According to DFT-r2SCAN, Ni$_{2}$Mn$_{2}$BaAs$_{3}$ [#36] has a unit cell volume (Z = 4) of 610.9 Å³.

According to optB88-vdW, IrTi$_{2}$Si$_{2}$ [#71] has a unit cell volume of 149.4 Å³ and a number of atoms in the cell of 10.